First-principles data

Crystal & Space group & System & Method & Lowest optical-branch frequency at the BZ center (negative for an imaginary mode) [cm^-1] & Mean high-frequency relative permittivity & Zero-frequency electronic refractive index (directional average) \\
\hline
Sc2OSeF2 & R-3m & on the lattice of Lu2OSeF2 & DFT (r2SCAN) & 57.11 & 6.026 & 2.455 \\